crystal & symmetry & functional & remark & result \\
\hline
Na2Cu4S3 & C2/m & HSE06 + SOC & - & thermopower S (undoped, best-conducting direction, 600 K) 565 uV/K; thermopower S (undoped, best-conducting direction, 900 K) 453 uV/K; intrinsic Seebeck coefficient along the second most conductive axis at 600 K -562 uV/K; intrinsic Seebeck coefficient along the second most conductive axis at 900 K -424 uV/K; thermopower S at 600 K (undoped, direction of third-highest electrical conductivity) -562 uV/K; thermopower S at 900 K (undoped, direction of third-highest electrical conductivity) -401 uV/K \\
Ag1 S1 Sr1 Te2 Y1 & Cmcm & r2SCAN + SOC & The undoped crystal's own electrons and holes change the coefficient by 10 μV/K or more up to 10¹⁸ per cm³ at 900 K, and the second set's often at heavier doping and lower temperature too. Those values hang on the gap, and on giving electrons and holes the same relaxation time. r2SCAN usually makes a gap too narrow. HSE06 gives these bands a gap of 1.39 eV & intrinsic a-axis thermopower at 900 K -37 uV/K; Seebeck coefficient along b at zero doping and T = 600 K 208 uV/K; Seebeck coefficient along b at zero doping and T = 900 K 185 uV/K; thermopower S (undoped, c direction, 600 K) -541 uV/K; thermopower S (undoped, c direction, 900 K) -445 uV/K \\
PbPdO2 & Imma & r2SCAN + SOC & The undoped crystal's own electrons and holes change the coefficient by 10 μV/K or more up to 10¹⁹ per cm³ at 300 K, up to 10²⁰ at 600 K and up to 10²⁰ at 900 K, and the second set's often at heavier doping and lower temperature too. Those values hang on the overlap, and on giving electrons and holes the same relaxation time. r2SCAN can close a real gap. HSE06 gives these bands a gap of 0.94 eV & intrinsic a-axis thermopower at 300 K 37 uV/K; intrinsic a-axis thermopower at 600 K 28 uV/K; intrinsic a-axis thermopower at 900 K 11 uV/K; Seebeck coefficient along b at zero doping and T = 300 K 39 uV/K; Seebeck coefficient along b at zero doping and T = 600 K 16 uV/K; Seebeck coefficient along b at zero doping and T = 900 K 3 uV/K \\
HgAsP & P3m1 & r2SCAN + SOC & The undoped crystal's own electrons and holes change the coefficient by 10 μV/K or more up to 10¹⁹ per cm³ at 600 K and up to 10¹⁹ at 900 K, and the second set's often at heavier doping and lower temperature too. Those values, of which some even have their sign reversed, hang on the gap, and on giving electrons and holes the same relaxation time. r2SCAN usually makes a gap too narrow. HSE06 gives these bands a gap of 0.61 eV & intrinsic a-axis thermopower at 300 K -841 uV/K; intrinsic a-axis thermopower at 600 K -490 uV/K; intrinsic a-axis thermopower at 900 K -369 uV/K; thermopower S (undoped, c direction, 300 K) 540 uV/K; thermopower S (undoped, c direction, 600 K) 291 uV/K; thermopower S (undoped, c direction, 900 K) 197 uV/K \\
β-SiB$_3$ & - & r2SCAN + SOC & - & thermopower S (undoped, T = 900 K) -147 uV/K \\
Ga2 Ge1 Se1 & I$\bar{4}$2d & r2SCAN + SOC & The undoped crystal's own electrons and holes change the coefficient by 10 μV/K or more up to 10¹⁸ per cm³ at 900 K, and the second set's often at heavier doping and lower temperature too. Those values hang on the gap, and on giving electrons and holes the same relaxation time. r2SCAN usually makes a gap too narrow. HSE06 gives these bands a gap of 1.14 eV & intrinsic a-axis thermopower at 600 K -477 uV/K; intrinsic a-axis thermopower at 900 K -313 uV/K; thermopower S (undoped, c direction, 600 K) -482 uV/K; thermopower S (undoped, c direction, 900 K) -321 uV/K \\
Al5 W1 & P6$_3$22 & HSE06 + SOC & - & thermopower S (undoped, T = 300 K) 0 uV/K; thermopower S (undoped, T = 600 K) 0 uV/K \\
CaMgSn & Pnma & HSE06 + SOC & - & intrinsic a-axis thermopower at 300 K 36 uV/K; intrinsic a-axis thermopower at 600 K 41 uV/K; intrinsic a-axis thermopower at 900 K 35 uV/K; Seebeck coefficient along b at zero doping and T = 300 K -80 uV/K; Seebeck coefficient along b at zero doping and T = 600 K -100 uV/K; Seebeck coefficient along b at zero doping and T = 900 K -101 uV/K \\
Al1 B2 Mg2 Rh5 & P4/mbm & r2SCAN + SOC & The undoped crystal's own electrons and holes change the coefficient by 10 μV/K or more up to 10²¹ per cm³ at 300 K, up to 10²¹ at 600 K and up to 10²¹ at 900 K, and the second set's often at heavier doping and lower temperature too. Those values hang on the overlap, and on giving electrons and holes the same relaxation time. r2SCAN can close a real gap & thermopower S (undoped, T = 300 K) 9 uV/K; thermopower S (undoped, T = 600 K) 16 uV/K; thermopower S (undoped, T = 900 K) 23 uV/K \\
Ti2TeSe6 & C2/m & HSE06 + SOC & - & thermopower S (undoped, T = 300 K) 66 uV/K; thermopower S (undoped, T = 600 K) 52 uV/K; thermopower S (undoped, T = 900 K) 51 uV/K \\
N5 Na1 Ta3 & Cmcm & HSE06 + SOC & - & thermopower S (undoped, T = 600 K) 8 uV/K; thermopower S (undoped, T = 900 K) 9 uV/K \\
Sb4Se3 & R-3m & r2SCAN + SOC & The undoped crystal's own electrons and holes change the coefficient by 10 μV/K or more up to 10²⁰ per cm³ at 300 K, up to 10²⁰ at 600 K and up to 10²⁰ at 900 K, and the second set's often at heavier doping and lower temperature too. Those values, of which some even have their sign reversed, hang on the overlap, and on giving electrons and holes the same relaxation time. r2SCAN can close a real gap. HSE06 gives these bands no gap & thermopower S (undoped, T = 300 K) 37 uV/K; thermopower S (undoped, T = 600 K) 26 uV/K \\